Simulation summary

crystal  symmetry  case  theory  remark  formation energy from the elements [eV per atom]
Y₂P₄O₁₃  C222₁, No. 20  -  r²SCAN  -  -2.91
In4PAs3  I-42m  -  PET-OMAD-S (machine-learned potential)  -  -0.20
EuGeRuO6  P312  -  r²SCAN  -  -1.96
LiCuO2  P21/c  -  r²SCAN  -  -1.28
Ba₅(BO₃)₃F  Pnma, No. 62  -  LAK  -  -3.14
Hf3ZrC4  Cmmm  -  r²SCAN  -  -1.06
CrNi₂Ir  P3₁21, No. 152  -  r²SCAN  -  -0.08
ZnGa(CN2)N  P-421m  -  r2SCAN+rVV10  -  -0.30
Be₂SnSiP₄  I-4, No. 82  -  r²SCAN  -  -0.35
SiSn  I-4m2  -  r²SCAN  -  0.47
PbCd₂Br₆  C2/m, No. 12  -  r2SCAN+rVV10  -  -1.02
ZnTiₓGe₁₋ₓO₃ (x = 0.125)  R-3, No. 148  randomly mixed alloy  r²SCAN  -  -1.86
Nb₃O₅  Cm, No. 8  NSP calculation  r²SCAN  -  -2.60
BaLaPd₂O₄  P4/mmm, No. 123  -  r²SCAN  -  -2.07
Ti₂Zn₃Si  C2/c, No. 15  -  r²SCAN  -  -0.37
WReB₄  Pmm2, No. 25  -  r²SCAN  -  -0.37
TaPt₄Zn₃  P4/mmm, No. 123  -  r²SCAN  -  -0.65
ZrTi₃In₂N₂  P3m1, No. 156  -  r2SCANh  -  -1.22
SnSi3S4Te4  P1  -  r2SCAN+D3(BJ)  -  -0.39
WGeSi  Cmmm  -  r2SCAN+SOC  -  -0.04
CdZnGe  Cmcm, No. 63  -  AM05  doubtful: the cell's symmetry or starting geometry may have kept it from a lower structure  0.24
SrAg₃  P6₃/mmc, No. 194  -  optB88-vdW  doubtful: it includes the strain energy of another functional's geometry  -0.25
GaNbO₃  P2₁/c, No. 14  -  r²SCAN  -  -2.36
SrBi₃O₄I₃  I4mm, No. 107  -  r2SCAN+rVV10  -  -1.49
Hg₂Zn₅S₅Se₂  R3m, No. 160  -  PET-OMat-S (machine-learned potential)  -  -0.57
Rh₈Al₅Ga₃  P1, No. 1  50% unlike-species pairs, P1 ordering  vdW-DF3-opt1  doubtful: it includes the strain energy of another functional's geometry  -0.79
Ba₂InGa₃  Fmmm, No. 69  -  r²SCAN  -  -0.57
Tl₂AgCrS₄  C2/c, No. 15  -  r2SCAN+rVV10  -  -0.45
CsNiAcF6  Imma  -  r2SCAN+U  -  -3.41
ScZr₄Cu  P4/mmm, No. 123  -  PET-MAD-S 1.6 (machine-learned potential)  -  -0.03
Hf₂Ti₂CN₃  Pmmm, No. 47  -  LAK  doubtful: it includes the strain energy of another functional's geometry  -1.64
ZrTaNi2  Amm2  -  r²SCAN  -  -0.29